Ni3Sn (P63/mmc), +0.8% biaxial strain in the (10-10) plane; HSE (remark: without LO-TO splitting); highest zone-center phonon frequency: 257 cm-1
Ca2VO4Cl (Pbcm), neutral O vacancy; r²SCAN; change of the net moment by a vacancy: 0.00 μB
KVBr4 (P-1); r2SCAN+U+rVV10; energy above hull: 51 meV/atom; density: 3.79 g/cm³
LaY₃Co₂In₂ (Cm, No. 8), +2% biaxial strain in the (001) plane; PET-OMat-S (machine-learned potential); energy relative to the unstrained cell: 5.823 meV/atom; mean in-plane stress, positive in tension: 1.818 GPa